Simulation summary

α-quartz silica, diffusion of the N_O-V_O complex, q=-1 by r2SCAN (remark: At the highest saddle the closed shell isn't the lowest electronic state; this method missed its lab check) => migration barrier (along [0 0 1]) 4.83 eV
ordered zinc blende InGaAs2, interstitial C (C_i) diffusion, q=0, unpaired electrons: 2 by RPA+ on r²SCAN's orbitals (remark: The search reached its limit of time before it had tried every likely hop, so a lower path is likelier than usual; In r2SCAN, with 0 unpaired electrons, a form that isn't compact lies up to 0.2 eV below the one that the barrier counts from; In r2SCAN, at the highest saddle, a mostly filled level lies 0.22 eV above the host's conduction edge, so with that method's gap the defect may not hold this charge there; In HSE06 the form with 0 unpaired electrons is 0.08 eV lower, and its own barrier is 0.68 eV) => migration barrier (within the (0 0 1) plane) 0.73 eV
zinc blende boron arsenide, interstitial Si (Si_i) diffusion, q=0 by r2SCAN => migration barrier (in all three dimensions) 1.89 eV
indium phosphide, interstitial Ni (Ni_i) diffusion, q=0 by HSE06 => migration barrier (in all three dimensions) 0.80 eV